Calculated properties

crystal; space group; method; energy above hull (E_hull) [meV per atom]; cohesive energy Ec [eV per atom]; DOS at EF [per eV per atom]; bare electronic specific heat coefficient γ [mJ/(mol K²)]; density [g cm⁻³]; ΔHf (incl. SOC) [eV per atom]; experiment
hexagonal AlTa4C3; P63/mmc; DFT-r2SCAN; 4; 7.94; 0.35; 6.64; 12.78; -0.655; density 13.36 g/cm³ (β, 413 MAX phase, theoretical density from lattice parameters)